We ran r2SCAN on Mn2Mo (space group I4/mmm) (remark: doubtful) and found that its volume of the unit cell is 86.86 Å³, its number of formula units Z is 2 and its volume per atom is 14.48 Å³.
When rubidium calcium chloride (space group R3c, rhombohedral) is calculated with PBEsol, the unit cell volume (hexagonal axes) is 885.4 Å³ and the number of formula units Z is 6.
We ran r2SCAN on Bi2Ge2O7 (space group P2_1/c, monoclinic) and found that its unit cell volume (Z = 4) is 668.4 Å³.
When B3AsSe2 (space group P63mc) is calculated with r2SCAN+rVV10, the unit cell volume (12 atoms) is 184.3 Å³.